First-principles data

Ca2Au5Al2 (P4/mmm) | DFT (PBEsol) | cell volume V (9 atoms): 179.6 Å³
Cd6ZnS2Se5 (R3m) | hybrid DFT (HSE06) | cell volume V (hexagonal axes): 1139 Å³ | number of formula units Z: 3 | volume per atom: 27.11 Å³
HfTi2Co3Ge2Si (Pm, no. 6) | MACE-MPA-0 (machine-learned potential) | cell volume V (9 atoms): 126.3 Å³
NaBa2LaTi4O12 (P4/mmm) | SevenNet-0 (machine-learned potential) | cell volume V (20 atoms): 250.8 Å³
BaCaSn2O6 (P4/mmm) | MACE-MPA-0 (machine-learned potential) | cell volume V: 140.4 Å³ | number of formula units Z: 1 | volume per atom: 14.04 Å³
LaCuCdAs2 (P3m1, no. 156) | r2SCAN0 | cell volume V: 115.5 Å³ | number of atoms in the cell: 5
A15 W3Si (Pm-3n) | hybrid DFT (HSE06) | cell volume V: 117.9 Å³ | number of atoms in the cell: 8
rock-salt boron nitride | DFT (r2SCAN) | cell volume V (Z = 4): 42.57 Å³ | volume per atom: 5.322 Å³
Cd2InTaO6 (R3, no. 146) | hybrid DFT (HSE06) | cell volume V (hexagonal axes): 376.3 Å³ | number of atoms in the cell: 30
MgPb3Sn2Te6 (P3m1, no. 156) | vdW-DF2 | cell volume V: 440.5 Å³ | number of atoms in the cell: 12 | volume per atom: 36.71 Å³
Y2Pt2PSb (R3m, no. 160) | MACE-MPA-0 (machine-learned potential) | cell volume V (hexagonal axes): 404.0 Å³ | number of formula units Z: 3
sodium (P63/mmc, no. 194) | DFT (LDA) | cell volume V (2 atoms): 66.79 Å³ | volume per atom: 33.39 Å³